DFT results

| Compound | Symmetry | Theory | Magnetization [T] | Spin polarization at the Fermi level [%] |
|---|---|---|---|---|
| Pd6NiSb | C2/m | r²SCAN | 0.14 | -20 |